First-principles data

DFT (r2SCAN) gives BVO4 (I-4, No. 82) a unit cell volume of 168.0 Å³ and a number of formula units Z of 2.
DFT (PBEsol) predicts that α-NaS (P-62m) has a unit cell volume (12 atoms) of 262.7 Å³.
DFT (r2SCAN) predicts that WBi6O12 (R-3, No. 148) has a unit cell volume (hexagonal axes) of 884.1 Å³ and a number of formula units Z of 3.
PET-OMat-S (machine-learned potential) gives Li3PSe4 (Pmn2_1, No. 31) a unit cell volume (Z = 2) of 378.5 Å³.
r²SCAN+rVV10 gives BiTbTl2Se4 (P2/m, No. 10) a unit cell volume of 233.1 Å³, a number of formula units Z of 1 and a volume per atom of 29.14 Å³.
DFT (PBEsol) predicts that PtCu5Sn6 (C2/m) has a unit cell volume (Z = 2) of 446.3 Å³.
DFT (PBE) gives Ru4LaP12 (Im-3, No. 204) a unit cell volume of 536.3 Å³, a number of atoms in the cell of 34 and a volume per atom of 15.77 Å³.
MACE-MPA-0 (machine-learned potential) gives Sr2Y2CuAgO8 (Amm2) a unit cell volume of 380.0 Å³ and a number of formula units Z of 2.
PET-OMat-S (machine-learned potential) gives Pb3Ge2Te5 (R-3m, No. 166) a unit cell volume (hexagonal axes) of 957.5 Å³ and a number of atoms in the cell of 30.
DFT (PBE) gives Mo3Nb3Ti2 (Pmm2, No. 25) a unit cell volume of 133.9 Å³ and a number of atoms in the cell of 8.
DFT (r2SCAN) gives Y2Ti2O7 (P21) a unit cell volume (Z = 4) of 514.4 Å³.
PET-MAD-S 1.6+D3(BJ) (machine-learned potential) gives GaInN2 (I-42d, No. 122) a unit cell volume of 211.2 Å³ and a number of formula units Z of 4.
DFT (r2SCAN) predicts that TiBa2OS3 (Immm, No. 71) has a unit cell volume of 316.6 Å³, a number of formula units Z of 2 and a volume per atom of 22.61 Å³.
WC predicts that rock-salt LuSe (Fm-3m, No. 225) has a unit cell volume (8 atoms) of 172.2 Å³.
DFT (PBEsol) predicts that Au4HfSc5 (P4/mmm, No. 123) has a unit cell volume of 195.6 Å³ and a number of atoms in the cell of 10.
SevenNet-0 (machine-learned potential) gives Al3In2NP4 (R3m, No. 160) a unit cell volume (hexagonal axes, Z = 3) of 617.4 Å³.
DFT (r2SCAN) gives ordered Ge0.75Si0.25 (R3m, No. 160) a unit cell volume (hexagonal axes) of 264.6 Å³, a number of atoms in the cell of 12 and a volume per atom of 22.05 Å³.
DFT (PBE) predicts that CsCr2F6 (Fd-3m) has a unit cell volume (72 atoms) of 1194 Å³.
DFT (r2SCAN) gives Ti15Cu8SiO40 (P1, No. 1) a unit cell volume (64 atoms) of 667.5 Å³.
DFT (r2SCAN) predicts that ZnSr2O3 (C2/c, No. 15) has a unit cell volume (48 atoms) of 723.7 Å³ and a volume per atom of 15.08 Å³.
DFT (PBEsol) gives Rh2PtAl3 (P4/mmm) a unit cell volume (6 atoms) of 81.24 Å³.
PBE+D3(BJ) gives ZrW3S6Se2 (Imm2, No. 44) a unit cell volume of 453.4 Å³ and a number of atoms in the cell of 24.
r²SCAN+rVV10 predicts that Ta2O4(CO3) (C2/c) has a unit cell volume of 444.0 Å³, a number of atoms in the cell of 40 and a volume per atom of 11.10 Å³.
DFT (r2SCAN) gives AlIn4CuTe8 (P-42m, No. 111) a unit cell volume of 481.7 Å³, a number of atoms in the cell of 14 and a volume per atom of 34.41 Å³.